First-principles data

We ran r²SCAN on DyRuB2 (space group Pnma) and found that its CIELAB lightness is 76, its CIELAB a* (+ red, − green) is -1, its b* coordinate in CIELAB colour space is 9 and its CIELAB chroma C* is 9.
When Sc₂PtS (space group Cmcm) is calculated with r²SCAN, the CIELAB lightness is 66, the CIELAB a* (+ red, − green) is 0.00, the b* coordinate in CIELAB colour space is -5 and the CIELAB chroma C* is 5.
When Hf₂AuC (space group P6₃/mmc) is calculated with r²SCAN, the CIELAB lightness is 71, the CIELAB a* (+ red, − green) is 12, the b* coordinate in CIELAB colour space is 3 and the CIELAB chroma C* is 12.
We ran r2SCAN+rVV10 on GeSiTe₃ (space group P3̄1m) and found that its CIELAB lightness is 68, its CIELAB a* (+ red, − green) is 0.00, its b* coordinate in CIELAB colour space is -8 and its CIELAB chroma C* is 8.